Calculated properties

BaAuSe3 (P21/m); r²SCAN+rVV10; ΔH_f -0.9 eV atom⁻¹
Ag2AsS3 (Imm2); DFT (r2SCAN); normalized first moment of the occupied S 3p projected density of states about E_F -3.16 eV
Cu6GaSn (P-6m2); DFT (r2SCAN); interband contribution to ε_2 at 0.5 eV 81; interband contribution to ε_2 at 0.75 eV 22; interband contribution to ε_2 at 1 eV 8.9; interband contribution to ε_2 at 1.25 eV 5.2; interband contribution to ε_2 at 1.5 eV 3.8; interband contribution to ε_2 at 2 eV 6.2
Y2Se3 (Fddd), zirconium substituting for yttrium (Zr(Y)), Wyckoff position 16g (0.12, 0.12, 0.04); r²SCAN+rVV10 with HSE06 band edges (remark: further charges may be stable); unpaired electron number in the q = +1 state 0.00; unpaired electron number in the q = 0 state 1
alpha-CdP2, (001) plane strained biaxially by +2.4%; PET-OMat-S (machine-learned potential); lowest zone-center optical phonon frequency (negative if imaginary) 52.98 cm-1
Ti6AlPb (P-6m2); PET-OMAD-S (machine-learned potential); lowest zone-center optical phonon frequency (negative if imaginary) 69.70 cm-1
TaNiRuIr (Pmmm); DFT (r2SCAN); absorptive part ε_2 of the interband dielectric function averaged from 800 to 2500 nm 33
YAu3Zn9 (C2/m); DFT (r2SCAN); interband contribution to ε_2 at 0.5 eV 167; interband contribution to ε_2 at 0.75 eV 79; interband contribution to ε_2 at 1 eV 41; interband contribution to ε_2 at 1.25 eV 29; interband contribution to ε_2 at 1.5 eV 20; interband contribution to ε_2 at 2 eV 12
Fe3Ge (Pm-3m), dilute In solute; DFT (r2SCAN) (remark: it replaces Ge); heat of solution ΔH_sol at the solubility limit 0.84 eV; volume change 5.7 Å³ per solute atom; solute magnetic moment -0.1 μ_B
Mg6SnPbNF (F-43m); SevenNet-0 (machine-learned potential); lowest zone-center optical phonon frequency (negative if imaginary) -63.57 cm-1
C6H7N3O (C2/c); r²SCAN+rVV10; m*_DOS (electrons) 3.6 m_0; effective density of states in the conduction band at 300 K 1.7e+20 cm^-3; energy separation between the two lowest conduction bands 0.00 eV; effective mass of holes 6.5 m_0; m_dh* 7.1 m_0; N_v at 300 K 4.7e+20 cm^-3
MgLuCu2 (Fm-3m); HISS; lowest zone-center optical phonon frequency (negative if imaginary) 84.08 cm-1
Rb8O3Br2 (P63mc); r²SCAN+rVV10; computed band gap 0.8 eV
W10GeSi5 (I422); DFT (r2SCAN); width of the hyperbolic region 0.00 eV; absorptive part ε_2 of the interband dielectric function averaged from 800 to 2500 nm 56
Ru2PdAl3 (P4/mmm), 99Ru Mössbauer spectrum; DFT (r2SCAN); Ru IS vs. Ru metal -0.43 mm/s; signed quadrupole coupling constant (QCC) of Ru 0.18 mm/s; ruthenium electric field gradient (V_zz) 2.33 ×10²¹ V/m²; asymmetry parameter of the electric field gradient at Ru 0.00
CrPd14Ag (P4/mmm), indium substituting for palladium (In(Pd)) (site 1 of 5), sublattice concentration 1/28; PBEsol+DMFT; maximum PM-phase persistent d-shell moment 4.334 μ_B; max. instantaneous d moment 4.423 μ_B